Computed values

orthorhombic Ag6CuPt7 [#38] by DFT-r2SCAN => volume of the conventional unit cell 442.5 Å³, number of atoms in the cell 28
triclinic NaAg2BiBr4Cl2 [#1] by PET-OMat-S (machine-learned potential) => volume of the conventional unit cell (Z = 1) 302.8 Å³, volume per atom 30.28 Å³
rhombohedral GaCrSe3 [#160] by r2SCAN+rVV10 => cell volume V (hexagonal axes, 15 atoms) 337.7 Å³, volume per atom 22.51 Å³
hexagonal TiNi6Ge6 [#191] by MACE-MPA-0 (machine-learned potential) => cell volume V 174.5 Å³, number of formula units Z 1